Calculated properties

| Crystal | Symmetry | System | Theory | Remark | Result |
|---|---|---|---|---|---|
| Ca2PtGe3 | #191 | - | DFT (r2SCAN) | - | total e–ph coupling constant 0.29; relative contribution of the three lowest phonon branches to λ 15 %; SC transition temperature (Tc) 0.00 K; anisotropic superconducting transition temperature 0.00 K; renormalized Sommerfeld coefficient γ0(1 + λep) 4.2 mJ/(K² mol of formula units); N_↑(EF) + N_↓(EF) 0.23 per eV per atom |
| Sc5Bi3 | P63/mcm | - | DFT (r2SCAN) | - | logarithmic derivative of the magnetic moment with respect to volume 1.97; bulk modulus (K) 70.6 GPa |
| BaGa2As2 | #14 | (100) facet, outermost layer Ba, subsurface As, from the bulk band edges | hybrid DFT (HSE06) | - | surface ionization potential (IP) 2.9 eV |
| CsCrP2O7 | #14 | (110) facet, outermost layer O, subsurface CsO and Cs, from the bulk band edges | r2SCAN+U | - | surface ionization potential (IP) 6.0 eV |
| BaCu2O4 | I41/a | - | r2SCAN with spin–orbit coupling | The undoped crystal's own electrons and holes change the coefficient by 10 μV/K or more up to 10¹⁸ per cm³ at 600 K and up to 10²⁰ at 900 K, and the second set's often at heavier doping and lower temperature too. Those values hang on the gap, and on giving electrons and holes the same relaxation time. r2SCAN usually makes a gap too narrow. HSE06 gives these bands a gap of 2.22 eV; The holes are so heavy that they may hop rather than move in bands, which the calculation assumes | undoped Seebeck coefficient at 600 K 219 μV K⁻¹; undoped Seebeck coefficient at 900 K 105 μV K⁻¹ |
| Ba2Cu3S5 | #65 | biaxially strained by +3% in the (001) plane, cell otherwise fixed | hybrid DFT (HSE06) | - | theoretical energy gap 0.0 eV |
| Pd2In3 | #164 | - | DFT (r2SCAN) | - | total e–ph coupling constant 0.25; relative contribution of the three lowest phonon branches to λ 29 %; SC transition temperature (Tc) 0.00 K; anisotropic superconducting transition temperature 0.00 K; renormalized Sommerfeld coefficient γ0(1 + λep) 3.9 mJ/(K² mol of formula units); N_↑(EF) + N_↓(EF) 0.27 per eV per atom |
| Ac2TcO5 | I4/m | - | DFT (r2SCAN) | - | theoretical energy gap 1.0 eV |
| Y2ZrIn | #123 | - | DFT (r2SCAN) | - | interband imaginary permittivity ε″ at 3 eV 9.6; interband imaginary permittivity ε″ at 5 eV 6.7 |
| Y2Pt4InSi3 | #115 | - | DFT (r2SCAN) | - | shear modulus G 36.2 GPa; Young's modulus E 101 GPa; ν 0.39; ρ 10.6 g/cm³; bulk modulus (K) 148 GPa; universal elastic anisotropy (AU) 1.4 |
| Bi2Ge2Se5 | #164 | - | hybrid DFT (HSE06) | - | theoretical energy gap 0.6 eV |
| K2NaI3 | #71 | - | r2SCAN+rVV10 | - | energy above the convex hull 14 meV atom⁻¹; atomisation energy per atom 2.83 eV atom⁻¹; ρ 3.37 g/cm³; formation energy per atom including spin-orbit coupling -1.591 eV atom⁻¹ |